Formula	System	Functional	Remark	Standard deviation over sites of the +1/0 transition level above the valence band edge [eV]
a-Hf16.67Si16.67O66.67	Zr_Si	HSE	this method failed its lab check; a learned potential made the glass	0.32